* Ca4In3Si (Pmm2): r2SCAN meta-GGA elastic stiffness constant C11 59.6 GPa, elastic stiffness constant C12 35.9 GPa, elastic stiffness constant C13 30.8 GPa, elastic stiffness constant C22 49.6 GPa, elastic stiffness constant C23 17.6 GPa, elastic stiffness constant C33 82.4 GPa
* RbHB2P2O9 (P2_1/c): r2SCAN meta-GGA elastic stiffness constant C46 6.8 GPa